Zn2PN3 [Cmc21] by r2SCAN → min. optical phonon freq. at Γ (imag. as negative) 130.8 cm⁻¹, mean high-frequency relative permittivity 5.020, mean long-wavelength refractive index 2.240
TaPt2SSe5 [P3m1], -0.8% biaxial strain in the (0001) plane by rVV10 → min. optical phonon freq. at Γ (imag. as negative) 20.09 cm⁻¹
AlCSiY$_{2}$ [P4/mmm] by PET-OMat-S (machine-learned potential) → min. optical phonon freq. at Γ (imag. as negative) 76.78 cm⁻¹
MgPd5Ag4 [P4/mmm] by EAM (force field) (remark: doubtful: it relaxed to a cell whose proportions differ from the given one's by over 8%) → min. optical phonon freq. at Γ (imag. as negative) 49.40 cm⁻¹
ZrCuInAl [Pmmm] by HSE06 → min. optical phonon freq. at Γ (imag. as negative) 80.69 cm⁻¹
AgGaMn$_{2}$Te$_{4}$ [I-42m] by MACE-MPA-0 (machine-learned potential) (remark: not the ground state) → min. optical phonon freq. at Γ (imag. as negative) 41.29 cm⁻¹
Cs$_{2}$HgSe$_{4}$Si [I-4] by HSE06 → min. optical phonon freq. at Γ (imag. as negative) 18.42 cm⁻¹
BaN$_{2}$Zr [I-42d] by PBEsol → min. optical phonon freq. at Γ (imag. as negative) 101.2 cm⁻¹, mean high-frequency relative permittivity 6.995, mean long-wavelength refractive index 2.645, n$_{e}$ − n$_{o}$ -0.151
O$_{6}$Sb$_{2}$Sn [C2/c] by PET-OMAD-S (machine-learned potential) → min. optical phonon freq. at Γ (imag. as negative) 58.34 cm⁻¹
ScW$_{4}$Zr [F-43m], -2.25% (111) biaxial strain, out-of-plane dimension fixed by r2SCAN → min. optical phonon freq. at Γ (imag. as negative) 135.9 cm⁻¹
C$_{3}$Ta$_{4}$V$_{2}$ [P3m1] by PET-OMAD-S (machine-learned potential) → min. optical phonon freq. at Γ (imag. as negative) 45.27 cm⁻¹
F$_{6}$LiMoRb$_{2}$ [Fm-3m], in the unit cell of K$_{2}$LiMoF$_{6}$ by PBEsol → min. optical phonon freq. at Γ (imag. as negative) 101.5 cm⁻¹
Cd$_{3}$Mg$_{2}$S$_{3}$Te$_{2}$ [R3m], [11-20] axis strained uniaxially by +1.6% by r2SCAN → min. optical phonon freq. at Γ (imag. as negative) 25.06 cm⁻¹
Al$_{2}$Ir$_{2}$NiZnZr$_{3}$ [Amm2] by MACE-MPA-0 (machine-learned potential) → min. optical phonon freq. at Γ (imag. as negative) 91.53 cm⁻¹
ZrNb2WP4 [Pmm2] by PBEsol → min. optical phonon freq. at Γ (imag. as negative) 84.37 cm⁻¹, electron-phonon coupling constant λ 0.207, electron mean free path λ (300 K) 7.368 nm
BaBi$_{2}$O$_{4}$ [C2/m] by PBEsol → min. optical phonon freq. at Γ (imag. as negative) 59.25 cm⁻¹, mean high-frequency relative permittivity 4.889, mean long-wavelength refractive index 2.211
wolframite-type ScNbO4 [P2/c], -1% uniaxial strain along [001] by PBEsol → min. optical phonon freq. at Γ (imag. as negative) 137.2 cm⁻¹, mean high-frequency relative permittivity 5.464, mean long-wavelength refractive index 2.338
BaTi2N3 [Immm] by HSE06 → min. optical phonon freq. at Γ (imag. as negative) 139.2 cm⁻¹
Nb$_{5}$Pb [Cmmm] by HSE06 → min. optical phonon freq. at Γ (imag. as negative) 88.27 cm⁻¹
CdLaMgSc [F-43m] by HSE06 → min. optical phonon freq. at Γ (imag. as negative) 98.81 cm⁻¹
TaAu3Al2 [P4/mmm] by PBEsol → min. optical phonon freq. at Γ (imag. as negative) 36.93 cm⁻¹, phonon-limited basal-plane resistivity at room temperature 16.64 μΩ-cm, 300 K lattice-scattering resistivity along c 23.47 μΩ-cm, electron mean free path λ (300 K) 7.433 nm
LiNSSr$_{2}$ [P4/mmm] by SevenNet-l3i5 (machine-learned potential) → min. optical phonon freq. at Γ (imag. as negative) 53.57 cm⁻¹
CaMnRhP$_{2}$ [I$\bar{4}$m2], +0.5% uniaxial strain parallel to [100] by PBEsol → min. optical phonon freq. at Γ (imag. as negative) 180.9 cm⁻¹
AsAu$_{2}$PSe$_{8}$ [P1] by rVV10 → min. optical phonon freq. at Γ (imag. as negative) 34.98 cm⁻¹
HfS$_{6}$SnZr [Cm], (001) in-plane biaxial strain of +1% by rVV10 → min. optical phonon freq. at Γ (imag. as negative) 48.00 cm⁻¹
TeTi$_{3}$ [Pm-3n] by PBEsol → min. optical phonon freq. at Γ (imag. as negative) 102.9 cm⁻¹
AgHfPdRh [Pmmm] by r2SCAN → min. optical phonon freq. at Γ (imag. as negative) 102.5 cm⁻¹
YZn$_{4}$Zr [F-43m], in the unit cell of YZrAl$_{4}$ by PET-MAD-S 1.6 (machine-learned potential) → min. optical phonon freq. at Γ (imag. as negative) 92.82 cm⁻¹
beta-lead dioxide, (100) in-plane biaxial strain of -2.4% by PET-OMAD-S (machine-learned potential) → min. optical phonon freq. at Γ (imag. as negative) 82.93 cm⁻¹
Pb2Zn3S3Se2 [R3m], on the lattice of Hg2Zn3S3Se2 by r2SCAN → min. optical phonon freq. at Γ (imag. as negative) -49.81 cm⁻¹
fluorite-type nickel disilicide, (111) in-plane biaxial strain of +3.6% by HSE12s → min. optical phonon freq. at Γ (imag. as negative) 260.7 cm⁻¹
In$_{2}$Rh [P4/mmm] by r2SCAN → min. optical phonon freq. at Γ (imag. as negative) 83.06 cm⁻¹